Calculated properties

formula & space group & functional & remark & result \\
\hline
GaTeCl & Pnnm & HSE06+D3 & - & unit-cell volume (Z = 4) 332.8 Å³; volume per atom 27.73 Å³ \\
Al$_{2}$AsP & P-4m2 & PET-OMAD-S+D3(BJ) (machine-learned potential) & - & unit-cell volume 84.24 Å³; number of atoms in the cell 4 \\
Au$_{3}$Na$_{5}$O$_{4}$ & I4/mmm & optB88-vdW & - & unit-cell volume 379.0 Å³; number of formula units Z 2; volume per atom 15.79 Å³ \\
Sc$_{6}$In$_{2}$N & Fm-3m & GGA-PBEsol & - & unit-cell volume 707.1 Å³; number of atoms in the cell 36; volume per atom 19.64 Å³ \\
Na$_{2}$In$_{2}$SiGe$_{3}$O$_{12}$ & P1 & GGA-PBEsol & - & unit-cell volume 247.8 Å³; number of atoms in the cell 20; volume per atom 12.39 Å³ \\
GeSi$_{7}$ & P3m1 & GFN1-xTB (tight binding) & - & unit-cell volume 178.2 Å³; number of atoms in the cell 8 \\
Ni$_{2}$AuAg & C2/m & PET-OMat-S (machine-learned potential) & - & unit-cell volume 115.1 Å³; number of formula units Z 2 \\
NbRh & P6$_{3}$/mmc & r2SCAN+SOC & - & unit-cell volume 71.11 Å³; number of atoms in the cell 4 \\
samarium oxide bromide & R-3m & GGA-PBEsol & - & unit-cell volume (hexagonal axes, 18 atoms) 395.7 Å³ \\
YCu$_{2}$Al & Fm-3m & r2SCAN meta-GGA & - & unit-cell volume 264.8 Å³; number of atoms in the cell 16; volume per atom 16.55 Å³ \\
V$_{2}$F$_{5}$ & C2 & r2SCAN+U+rVV10 & - & unit-cell volume (Z = 4) 332.4 Å³ \\
BaSrZn$_{4}$ & Immm & HISS & - & unit-cell volume 330.6 Å³; number of formula units Z 2 \\
Bi2O2S & Fmmm & GGA-PBEsol & doubtful: it relaxed to a cell whose proportions differ from the given one's by over 8% & unit-cell volume (Z = 4) 347.3 Å³; volume per atom 17.37 Å³ \\
CrCoF$_{6}$ & R-3 & r2SCAN meta-GGA & - & unit-cell volume (hexagonal axes) 278.2 Å³; number of formula units Z 3; volume per atom 11.59 Å³ \\
RhCo$_{7}$ & Fm-3m & HSE06 hybrid DFT & - & unit-cell volume 379.1 Å³; number of atoms in the cell 32 \\
zircon-type ScVO4 & I41/amd & HSE06 hybrid DFT & - & unit-cell volume (Z = 4) 281.5 Å³ \\
Ag$_{2}$TlCrF$_{6}$ & P4/mnc & PBE+U & - & unit-cell volume 333.2 Å³; number of formula units Z 2 \\
Gd$_{3}$Pt$_{2}$Ga$_{5}$Ge$_{4}$ & Immm & PBE+U & - & unit-cell volume (28 atoms) 545.2 Å³; volume per atom 19.47 Å³ \\
CrIr$_{4}$ & I4/m & GGA-PBEsol & - & unit-cell volume (Z = 2) 135.1 Å³; volume per atom 13.51 Å³ \\
Sm$_{2}$Mn$_{3}$Sb$_{4}$S$_{12}$ & C2/m & AM05 & - & unit-cell volume 881.6 Å³; number of atoms in the cell 42 \\
Zr$_{2}$Ag$_{3}$ & I4/mmm & EAM (force field) & doubtful: it relaxed to a cell whose proportions differ from the given one's by over 8% & unit-cell volume 198.0 Å³; number of formula units Z 2 \\
Ni3Si & Pm-3m & AM05 & - & unit-cell volume (4 atoms) 41.25 Å³; volume per atom 10.31 Å³ \\
BiCrGeO$_{5}$ & P2$_{1}$/c & r2SCAN+U+rVV10 & - & unit-cell volume 372.5 Å³; number of atoms in the cell 32 \\
zinc-blende AlAs & F-43m & revTPSS & - & unit-cell volume 183.8 Å³; number of atoms in the cell 8 \\